DFT results

Sn₃Si₅Ge₈ in Pmm2, #25 | DFT-PBE | unit cell volume: 396.3 Å³ | number of formula units Z: 1 | volume per atom: 24.77 Å³
Hf4InGaN2 in P-6m2 | PET-MAD-S 1.6 (machine-learned potential) | cell volume V: 129.3 Å³ | number of formula units Z: 1 | volume per atom: 16.17 Å³
YCuTl₅ in P4/mmm, #123 | SevenNet-l3i5 (machine-learned potential) | volume of the unit cell (Z = 1): 182.9 Å³
RuSi in P6₃/mmc, #194 | PET-OMAD-S (machine-learned potential) | unit cell volume (Z = 2): 65.86 Å³
Co5Al4Ge in P4/mmm | DFT-PBEsol | unit cell volume: 113.7 Å³ | number of atoms in the cell: 10 | volume per atom: 11.37 Å³
Au2CuAl in Cmmm | r2SCAN+SOC | unit cell volume: 120.8 Å³ | number of atoms in the cell: 8 | volume per atom: 15.10 Å³
Zn₅S₂Se₂Te in R3m, #160 | PET-OMat-S+D3(BJ) (machine-learned potential) | unit-cell volume (hexagonal axes): 671.9 Å³ | number of atoms in the cell: 30
rutile TaO₂ in P4₂/mnm, #136 | DFT (LDA) | unit cell volume: 68.64 Å³ | number of formula units Z: 2
MgTaCo2 in Fm-3m | DFT-PBEsol | unit cell volume (16 atoms): 211.7 Å³
LaSeF in P63/mmc | PET-MAD-S 1.6 (machine-learned potential) | unit-cell volume (6 atoms): 127.2 Å³
VCu7 in Fm-3m | PET-OMat-S (machine-learned potential) | unit cell volume: 395.0 Å³ | number of atoms in the cell: 32 | volume per atom: 12.34 Å³
HfMoCN in R3m, #160 | DFT-PBE | volume of the unit cell (hexagonal axes): 134.2 Å³ | number of atoms in the cell: 12
Hf₂TiCo₄NiB₂ in P4/mbm, #127 | DFT-r2SCAN | volume of the conventional unit cell: 235.4 Å³ | number of atoms in the cell: 20 | volume per atom: 11.77 Å³
SrLaTi₂O₆ in Imm2, #44 | r2SCAN+U | cell volume V (Z = 2): 242.6 Å³
Cd₇S₆Se in R3m, #160 | SevenNet-l3i5 (machine-learned potential) | unit cell volume (hexagonal axes): 1122 Å³ | number of atoms in the cell: 42
BaCuGe in P6̄m2, #187 | PET-OMat-S (machine-learned potential) | unit cell volume (Z = 1): 79.72 Å³
ZrIrSn in P6̄2m, #189 | DFT-r2SCAN | cell volume (9 atoms): 173.5 Å³
Ga₂NP in P3m1, #156 | DFT-PBEsol | volume of the unit cell (4 atoms): 62.06 Å³
Y₃NiC₄ in Immm, #71 | DFT-r2SCAN | volume of the unit cell: 219.2 Å³ | number of atoms in the cell: 16 | volume per atom: 13.70 Å³
Mn₆IrPt in P6̄m2, #187 | PW91 | unit-cell volume (Z = 1): 94.61 Å³
MgCuSe₂ in P3m1, #156 | DFT-PBE | cell volume (4 atoms): 95.76 Å³
Rb₂CuTaS₄ in Fddd, #70 | r2SCAN+rVV10 | unit cell volume: 1758 Å³ | number of formula units Z: 8
TiAl₃ in P4/mmm, #123 | DFT-PBE | volume of the conventional unit cell (4 atoms): 66.03 Å³
RhCuSi in P4/nmm | DFT-r2SCAN | unit cell volume (6 atoms): 75.24 Å³